First-principles data

AgSbSe2 (Pnma), on the lattice of AgSbS2 by GGA-PBEsol => lowest optical phonon at the zone centre (negative if imaginary) -26.85 cm⁻¹
PdNiGe (P4/nmm, #129), +1.5% biaxial (110) strain at constant perpendicular cell length by GGA-PBEsol => lowest optical phonon at the zone centre (negative if imaginary) 92.69 cm⁻¹
ordered AlSI$_{0.5}$Br$_{0.5}$ (Cm, #8), +3.6% [010]/[100] shear strain by rVV10 => lowest optical phonon at the zone centre (negative if imaginary) 38.26 cm⁻¹
MnCo2Ni (I-4m2) by GGA-PBEsol => lowest optical phonon at the zone centre (negative if imaginary) 205.3 cm⁻¹
Li$_{2}$Cu (I4/mmm, #139) by SevenNet-l3i5 (machine-learned potential) => lowest optical phonon at the zone centre (negative if imaginary) 226.5 cm⁻¹
Y$_{3}$PdZn$_{2}$ (P4/mmm, #123) by HISS => lowest optical phonon at the zone centre (negative if imaginary) 72.51 cm⁻¹
Mg$_{3}$Cu$_{2}$Se$_{5}$ (R$\bar{3}$m, #166) by MACE-MPA-0 (machine-learned potential) => lowest optical phonon at the zone centre (negative if imaginary) 28.89 cm⁻¹
W$_{2}$OF$_{8}$ (C2/m, #12), under biaxial strain of +2.4% in the (001) plane by rVV10 => lowest optical phonon at the zone centre (negative if imaginary) 26.98 cm⁻¹
Tl$_{4}$As$_{3}$Bi (P$\bar{4}$3m, #215) by HSE => lowest optical phonon at the zone centre (negative if imaginary) 22.48 cm⁻¹
Sn$_{4}$Si$_{3}$C (P3m1, #156), +2.25% biaxial (0001) strain at constant perpendicular cell length by GFN1-xTB (tight binding) => lowest optical phonon at the zone centre (negative if imaginary) -26.21 cm⁻¹
ordered Zr$_{0.5}$Ti$_{0.25}$Hf$_{0.25}$N (I4/mmm, #139) by GGA-PBEsol => lowest optical phonon at the zone centre (negative if imaginary) 127.4 cm⁻¹
ordered TaW$_{0.5}$Mo$_{0.5}$P$_{2}$ (P3m1, #156) by PET-OMAD-S (machine-learned potential) => lowest optical phonon at the zone centre (negative if imaginary) 89.09 cm⁻¹
SrAgIn2Ge (I4mm) by SevenNet-l3i5 (machine-learned potential) => lowest optical phonon at the zone centre (negative if imaginary) 40.89 cm⁻¹
Ba2SrS3 (Immm) by GGA-PBEsol => lowest optical phonon at the zone centre (negative if imaginary) 78.53 cm⁻¹, mean electronic relative permittivity 4.972, long-wavelength refractive index (mean over directions) 2.230
Pb$_{4}$MgSe$_{5}$ (R$\bar{3}$m, #166) by r²SCAN => lowest optical phonon at the zone centre (negative if imaginary) 31.27 cm⁻¹
V$_{2}$MoCr (F$\bar{4}$3m, #216) by MACE-MPA-0 (machine-learned potential) => lowest optical phonon at the zone centre (negative if imaginary) 250.5 cm⁻¹
SrCa$_{5}$Se$_{6}$ (C2/m, #12) by PET-OMat-S (machine-learned potential) => lowest optical phonon at the zone centre (negative if imaginary) 95.77 cm⁻¹, mean lattice thermal conductivity at 300 K 6.171 W/(m K), mean lattice thermal conductivity at 300 K with a single isotope of each element 6.395 W/(m K)
EuAgBi (P6$_{3}$mc, #186) by r²SCAN => lowest optical phonon at the zone centre (negative if imaginary) 52.53 cm⁻¹
CdBeSSe (Pmn2$_{1}$, #31), +2.4% biaxial (001) strain at constant perpendicular cell length by r²SCAN => lowest optical phonon at the zone centre (negative if imaginary) 50.43 cm⁻¹, mean electronic relative permittivity 5.607, long-wavelength refractive index (mean over directions) 2.368
LiZn2AlSe4 (I-42m) by r²SCAN => lowest optical phonon at the zone centre (negative if imaginary) 78.43 cm⁻¹
ordered HgS$_{0.4}$Se$_{0.6}$ (R3m, #160) by Stillinger-Weber (force field) => lowest optical phonon at the zone centre (negative if imaginary) 27.44 cm⁻¹
Zn$_{2}$N (P4$_{2}$/mnm, #136) by BLYP => lowest optical phonon at the zone centre (negative if imaginary) -41.73 cm⁻¹
gallium orthoniobate (GaNbO$_{4}$) (Pnc2, #30) by GGA-PBEsol => lowest optical phonon at the zone centre (negative if imaginary) 118.3 cm⁻¹, mean electronic relative permittivity 5.598, mean lattice thermal conductivity at 300 K 4.978 W/(m K), mean lattice thermal conductivity at 300 K with a single isotope of each element 4.987 W/(m K), long-wavelength refractive index (mean over directions) 2.366
Ag$_{4}$AlSnSb$_{2}$ (P$\bar{4}$m2, #115) by PET-MAD-S 1.6 (machine-learned potential) => lowest optical phonon at the zone centre (negative if imaginary) 17.44 cm⁻¹